First-principles data

Compound; Symmetry; Functional; Result
NaCa2OsO6; P21/c; r²SCAN; "states at Fermi level with spin-orbit coupling 0.14 per eV per atom; cohesive energy with spin-orbit coupling 5.19 eV/atom"
CuPtO₂; Pmmm; r2SCAN+U; "mean Bader charge (Cu) 1.00 e; mean Bader charge (Pt) 0.97 e; mean Bader charge (O) -0.98 e"